DFT results

1. wurtzite MgTe: hybrid DFT (HSE06) calculated minimum direct band gap 3.37 eV [experiment: band gap = 3.49 eV (β, wurtzite, direct)]
2. Ca4Sb2Te (space group I-42d, tetragonal): r²SCAN+rVV10 calculated minimum direct band gap 1.71 eV, calculated Eg (with SOC) 1.38 eV